r²SCAN run on Ca₃WO₆ [R3̄, no. 148] finished: 15 component of the elastic stiffness tensor in Voigt notation = 8.8 GPa